First-principles data

compound & symmetry & case & theory & result \\
\hline
BBaNaO$_{3}$ & #12 & conduction electrons & r2SCAN + spin-orbit coupling & Seebeck coefficient S at T = 600 K and doping concentration 1e+18 cm⁻³ -521 μV/K; Seebeck coefficient S at T = 600 K and doping concentration 1e+19 cm⁻³ -325 μV/K; Seebeck coefficient S at T = 600 K and doping concentration 1e+20 cm⁻³ -145 μV/K; Seebeck coefficient S at T = 600 K and doping concentration 1e+21 cm⁻³ -38 μV/K \\
alpha-thorium diphosphate & - & conduction electrons & HSE06 + spin-orbit coupling & Seebeck coefficient S at T = 600 K and doping concentration 1e+18 cm⁻³ -495 μV/K; Seebeck coefficient S at T = 600 K and doping concentration 1e+19 cm⁻³ -299 μV/K; Seebeck coefficient S at T = 600 K and doping concentration 1e+20 cm⁻³ -120 μV/K \\
ordered In$_{0.25}$Al$_{0.75}$N & #8 & conduction electrons & r2SCAN + spin-orbit coupling & Seebeck coefficient S at T = 600 K and doping concentration 1e+18 cm⁻³ -411 μV/K; Seebeck coefficient S at T = 600 K and doping concentration 1e+19 cm⁻³ -220 μV/K; Seebeck coefficient S at T = 600 K and doping concentration 1e+20 cm⁻³ -75 μV/K \\
Ca$_{2}$O$_{3}$Zn & #36 & hole transport & r2SCAN + spin-orbit coupling & Seebeck coefficient S at T = 600 K and doping concentration 1e+18 cm⁻³ 809 μV/K; Seebeck coefficient S at T = 600 K and doping concentration 1e+19 cm⁻³ 610 μV/K; Seebeck coefficient S at T = 600 K and doping concentration 1e+20 cm⁻³ 412 μV/K; Seebeck coefficient S at T = 600 K and doping concentration 1e+21 cm⁻³ 210 μV/K \\